{"formula": "LuAlSi", "sg": "P-6m2", "xc": "r2SCAN meta-GGA", "volume of the conventional unit cell (3 atoms) [Å³]": 56.31}
{"formula": "Ge2Ga2Te5", "sg": "Cm", "xc": "optB88-vdW", "unit cell volume (Z = 2) [Å³]": 535.7}